{"compound": "tetragonal La2Pt3AgGe4", "space_group": "P-4m2, #115", "method": "r2SCAN meta-GGA", "free-carrier plasma frequency [eV]": 4.67, "vF,rms [×10⁵ m/s]": 6.19, "figure of merit ρ0λ [×10⁻¹⁶ Ω m²]": 14.3, "smallest principal plasma frequency [eV]": 3.41, "maximum plasma frequency [eV]": 5.19, "resistivity scaling figure of merit ρλ for the best axis [×10⁻¹⁶ Ω m²]": 11.8}
{"compound": "monoclinic Rb3Cu2CoF9", "space_group": "C2, #5", "method": "r2SCAN+U", "E_form [eV per atom]": -2.48}
{"compound": "monoclinic Ca2(C2O4)Cl2·2H2O", "space_group": "C2/m, #12", "system": "at 300 K", "method": "r2SCAN meta-GGA", "median mean free path of heat-carrying phonons [nm]": 18, "median heat-carrier speed [km s⁻¹]": 3.2, "κ-weighted median phonon relaxation time [ps]": 4.7}
{"compound": "monoclinic Rb2ThAu2Se4", "space_group": "C2/m, #12", "system": "on the lattice of Rb2ThAu2Te4", "method": "r2SCAN meta-GGA", "static dielectric constant": 15.6}
{"compound": "rhombohedral Fe2ScTiO6", "space_group": "R3, #146", "method": "HSE06 hybrid DFT", "electronic part of the relative permittivity (εel)": 5.43, "refractive index n": 2.33, "n_max − n_min": 0.059, "below-bandgap Fresnel reflectance": 0.160, "electronic polarisability [Å³ per formula unit]": 15.3}
{"compound": "Cd2Hg3STe4", "space_group": "Cm", "system": "-1.6% uniaxial strain along [010]", "method": "HSE06 hybrid DFT", "calculated band-gap energy [eV]": 0.32}
{"compound": "monoclinic Sc6ZrSnO2", "space_group": "Cm, #8", "method": "r2SCAN meta-GGA", "E_form [eV per atom]": -1.44}
{"compound": "hexagonal LuIr3B2", "space_group": "P6/mmm, #191", "method": "r2SCAN meta-GGA", "5d orbital population per Lu atom (occupied states)": 2.1, "DOS-weighted average of E − EF over occupied Lu 5d states [eV]": -3.45, "4f orbital population per Lu atom (occupied states)": 14, "DOS-weighted average of E − EF over occupied Lu 4f states [eV]": -5.03, "5d orbital population per Ir atom (occupied states)": 7.8, "DOS-weighted average of E − EF over occupied Ir 5d states [eV]": -3.81}
{"compound": "orthorhombic Sc2TiCo3", "space_group": "Cmmm, #65", "method": "r2SCAN meta-GGA", "perceptual lightness L*": 76, "CIELAB red-green coordinate a*": -2, "CIE 1976 b* coordinate": -5, "colour coordinate C* (CIELAB)": 5}
{"compound": "orthorhombic TaPtS5", "space_group": "Cmcm, #63", "system": "n-type carriers", "method": "HSE06 + spin-orbit coupling", "thermoelectric power (TEP) at 300 K with doping of 1e+18 per cubic centimetre [μV K⁻¹]": 1, "thermoelectric power (TEP) at 300 K with doping of 1e+19 per cubic centimetre [μV K⁻¹]": 1, "thermoelectric power (TEP) at 300 K with doping of 1e+20 per cubic centimetre [μV K⁻¹]": 0}
{"compound": "monoclinic Ba8CuIn2", "space_group": "C2/m, #12", "method": "r2SCAN meta-GGA", "d ln M/d ln V": 1.32, "bulk modulus [GPa]": 13.4}
{"compound": "monoclinic Mn2Se3", "space_group": "C2/m, #12", "method": "HSE06 hybrid DFT", "calculated band gap in one spin channel [eV]": 2.00}